Ga2MnSO3 (P1) was studied in PBEsol (remark: not the ground state), where its unit-cell volume (7 atoms) equals 104.4 Å³. CdMg3O4 (C2/m) was studied in PBEsol, where its unit-cell volume equals 165.3 Å³ and its number of formula units Z equals 2.